{"compound": "Ca3Ir2As4", "space_group": "C2/m", "method": "r2SCAN meta-GGA", "energy above hull [meV/atom]": 100, "cohesive energy [eV/atom]": 4.43, "states at Fermi level [per eV per atom]": 0.39, "unenhanced Sommerfeld coefficient [mJ/(mol K²)]": 8.28, "density [g/cm³]": 6.97, "formation energy with spin-orbit coupling [eV/atom]": -0.874}
{"compound": "Au2Zn2Sb", "space_group": "I4/mmm", "method": "r2SCAN meta-GGA", "energy above hull [meV/atom]": 104, "cohesive energy [eV/atom]": 2.55, "states at Fermi level [per eV per atom]": 0.35, "unenhanced Sommerfeld coefficient [mJ/(mol K²)]": 4.15, "density [g/cm³]": 11.42, "formation energy with spin-orbit coupling [eV/atom]": -0.092}
{"compound": "hexagonal Ba3La", "space_group": "P-6m2", "method": "r2SCAN meta-GGA", "energy above hull [meV/atom]": 98, "cohesive energy [eV/atom]": 2.41, "states at Fermi level [per eV per atom]": 1.13, "unenhanced Sommerfeld coefficient [mJ/(mol K²)]": 10.68, "density [g/cm³]": 4.00}
{"compound": "orthorhombic Sc2Ni3Si5", "space_group": "Cmc21", "method": "r2SCAN meta-GGA", "energy above hull [meV/atom]": 67, "cohesive energy [eV/atom]": 5.20, "states at Fermi level [per eV per atom]": 0.26, "unenhanced Sommerfeld coefficient [mJ/(mol K²)]": 6.1, "density [g/cm³]": 4.93}
{"compound": "MgIr2Ga", "space_group": "Fm-3m", "method": "r2SCAN meta-GGA", "energy above hull [meV/atom]": 0.0, "cohesive energy [eV/atom]": 5.21, "states at Fermi level [per eV per atom]": 0.23, "unenhanced Sommerfeld coefficient [mJ/(mol K²)]": 2.20, "density [g/cm³]": 14.14, "formation energy with spin-orbit coupling [eV/atom]": -0.480}
{"compound": "orthorhombic Rh", "space_group": "Cmcm", "method": "r2SCAN meta-GGA", "energy above hull [meV/atom]": 107, "cohesive energy [eV/atom]": 5.33, "states at Fermi level [per eV per atom]": 1.47, "unenhanced Sommerfeld coefficient [mJ/(mol K²)]": 3.46, "density [g/cm³]": 12.29, "expt.": "Rh (Fm-3m): cohesive energy 556 kJ/mol (enthalpy of atomization); Rh (fcc, Fm-3m): Sommerfeld coefficient 4.7 mJ/(mol K²), density 12.4 g/cm³ (298 K)"}
{"compound": "cubic ScAuZnGa", "space_group": "F-43m", "method": "r2SCAN meta-GGA", "energy above hull [meV/atom]": 114, "cohesive energy [eV/atom]": 3.44, "states at Fermi level [per eV per atom]": 0.27, "unenhanced Sommerfeld coefficient [mJ/(mol K²)]": 2.52, "density [g/cm³]": 9.20, "formation energy with spin-orbit coupling [eV/atom]": -0.513}
{"compound": "hexagonal SrRh6Si4", "space_group": "P-6m2", "method": "r2SCAN meta-GGA", "energy above hull [meV/atom]": 0.0, "cohesive energy [eV/atom]": 5.74, "states at Fermi level [per eV per atom]": 0.31, "unenhanced Sommerfeld coefficient [mJ/(mol K²)]": 8.0, "density [g/cm³]": 8.39}